Task: estimate the r2SCAN+rVV10 result for Cs2Np2PbSe6 [C2/m].
Answer: unit cell volume 789.4 Å³ and number of atoms in the cell 22